With hybrid DFT (HSE06), we obtain for MgCu2SnSeTe3 (Cm) a formation energy per atom of -0.5 eV per atom.
Calculations on tetragonal CaY2Zn intermetallic (P4mm, no. 99) with DFT (r2SCAN) yield a formation energy per atom of -0.1 eV per atom.
Calculations on Hf2Zr2CN3 (R-3m) with LAK yield a formation energy per atom of -1.6 eV per atom.
Calculations on orthorhombic NiRh3Ga4 intermetallic (Fmmm, no. 69) with DFT (r2SCAN) yield a formation energy per atom of -0.6 eV per atom.
Calculations on monoclinic K2Cd2TeSe2 (C2/m, no. 12) with r²SCAN+rVV10 yield a formation energy per atom of -0.9 eV per atom.
With r²SCAN+rVV10, we obtain for monoclinic lanthanum actinium indium selenide (LaAcIn2Se4) (P2/m, no. 10) a formation energy per atom of -1.5 eV per atom.
Calculations on monoclinic ScBN2 (C2/m, no. 12) with SevenNet-0 (machine-learned potential) (remark: doubtful: it includes the strain energy of another functional's geometry) yield a formation energy per atom of -1.2 eV per atom.
Calculations on monoclinic La2Ge2Te7 (C2/m, no. 12) with DFT (PBEsol) yield a formation energy per atom of -0.5 eV per atom.
Calculations on cubic Co4FeNi3 intermetallic (Im-3m, no. 229) with DFT (LDA) yield a formation energy per atom of 0.1 eV per atom.
Calculations on monoclinic nickel molybdenum tungsten oxide (Ni4Mo3WO16) (C2, no. 5) with DFT (r2SCAN) yield a formation energy per atom of -1.9 eV per atom.
With DFT (r2SCAN), we obtain for Hf2Mn3Ir (R-3m) a formation energy per atom of -0.5 eV per atom.
With DFT (r2SCAN), we obtain for tetragonal strontium nickel rhodium arsenide (Sr2NiRh3As4) (P-4m2, no. 115) a formation energy per atom of -0.8 eV per atom.
Calculations on HfTiC2 (P4/mmm) with PET-OMAD-S (machine-learned potential) yield a formation energy per atom of -0.9 eV per atom.
Calculations on (NH4)3Pb3BiTe4F4 (P3m1) with optB86b-vdW yield a formation energy per atom of -0.8 eV per atom.
Calculations on a two-dimensional (2D) nanosheet of monoclinic vanadium tin platinum selenide (VSnPtSe6) (Cm, no. 8) (number of layers: 1) with r²SCAN+D3(BJ) yield a formation energy per atom of -0.4 eV per atom.
With DFT (r2SCAN), we obtain for monoclinic K5H3S5O14 (C2/m, no. 12) a formation energy per atom of -1.6 eV per atom.